Crystal	Functional	Remark	n-type Schottky barrier height [eV]	p-type Schottky barrier height [eV]
film of Pm-3m LuPd(100) on P42/mnm GeO2(100)	r²SCAN+rVV10 with HSE06 band edges	this method failed a lab check: a barrier's change between two metals on one substrate	-0.31	4.06
Ge(110)/Nb3Sb interface	r²SCAN with HSE06 band edges	this method failed its lab check	0.44	0.21